| Crystal | Symmetry | Functional | Result |
|---|---|---|---|
| Cu4SnS4 | Pnma | DFT-r2SCAN | nearest neighbours (Cu–S) 2.25 Å; nearest neighbours (Sn–S) 2.46 Å |
| LiAg2NbSe4 | P-42m | r2SCAN+rVV10 | nearest neighbours (Nb–Se) 2.45 Å; nearest neighbours (Li–Se) 2.54 Å; nearest neighbours (Ag–Se) 2.62 Å |